Simulation summary

crystal	symmetry	system	functional	result	lab value
stannite Cu2FeSnS4	-	-	r2SCAN and PBEsol+U	elastic constant (C11) 101 GPa; elastic constant (C12) 70.0 GPa; elastic constant (C13) 62.7 GPa; elastic constant (C33) 97.7 GPa; elastic constant (C44) 39.7 GPa; elastic constant (C66) 46.6 GPa	-
ordered Mo0.75W0.25Te2	Imm2	uniaxially strained by -2.4% along [100]	r2SCAN+rVV10	volume 25.4 Å³/atom	-
BaSrZr2O6	Amm2	-	SCAN	calculated band gap 3.80 eV	-
MoCo3Si4	R3	-	r2SCAN	lattice constant a 6.376 Å; lattice constant c 8.015 Å; density 6.798 g/cm³; mean distance to the nearest neighbour 2.309 Å	-
wurtzite AlN	-	H(i)-Mg(Al) associate	PBE0	transition level above valence band (+1/0) 0.48 eV; transition level above valence band (0/-2) 4.39 eV	-
Li2HgGeSe4	I-42m	-	HSE06	calculated least direct gap 1.89 eV; calculated band gap with spin-orbit coupling 1.76 eV	Li2HgGeSe4 (orthorhombic, Pmn21): band gap = 2.27 eV
Ti2Pd3Cu	P4mm	-	r2SCAN	colour CIELAB (L*) 75; colour CIELAB (a*) 1; colour CIELAB (b*) -2; colour CIELAB (C*) 3	-
Sc4ZnGeC2	P-6m2	-	r2SCAN	colour CIELAB (L*) 77; colour CIELAB (a*) -1; colour CIELAB (b*) 8; colour CIELAB (C*) 8	-